First-principles data

DFT-r2SCAN predicts that ScMn2Ni4Si2 (space group I4/mmm) has a net magnetic moment of 0.00 μB per formula unit.
DFT-HSE06 predicts that FeV2O6 (space group C2/m) (remark: the magnetic order is undecided) has a total magnetic moment per formula unit of 4.00 Bohr magnetons.
DFT-r2SCAN predicts that Li2IrO3 (space group C2/c) has a magnetic moment per formula unit of 0.00 μB.
DFT-r2SCAN predicts that SrRh12B6 (space group R-3m) has a total magnetic moment of 0.00 μB/formula unit.
DFT-PBE predicts that Li2Mn3V2Cl12 (space group P312) has a net moment per formula unit of 9.00 μB.
optB86b-vdW predicts that Tl2In (space group Immm) has a total spin moment of 0.00 μB/formula unit.
r²SCAN+rVV10 gives BaBiTeS2 (space group C2) a net magnetic moment of 0.00 μB per formula unit.
DFT-r2SCAN predicts that NaGaS2 (space group I-42d) has a total magnetic moment per formula unit of 0.00 μB.
r²SCAN-L gives ZrRuCoGe (space group F-43m) (remark: another spin order may be lower) a magnetic moment of 1.00 μB/formula unit.
DFT (LDA) predicts that Y5N4 (space group P-3m1) has a total magnetic moment per formula unit of 0.00 μB.
DFT-r2SCAN gives Y(SeH)2Br (space group P21/m) a net moment of 0.00 μB/formula unit.
DFT-PBEsol predicts that CaTiTaVCo2RuSb4 (space group R3m) has a total spin moment per formula unit of 0.00 μB.
r²SCAN+U predicts that RbFeO2 (space group Ima2) has a magnetic moment per formula unit of 0.00 μB.
r²SCAN+rVV10 predicts that UTeCl9 (space group P-1) has a magnetic moment of 0.00 μB per formula unit.
r²SCAN+U+rVV10 gives CuV2F12 (space group P-1) (remark: the magnetic order is undecided) a total magnetic moment per formula unit of 0.00 μB.
DFT-r2SCAN gives BiAmRu2O7 (space group Imma) a magnetic moment of 5.8 μB per formula unit.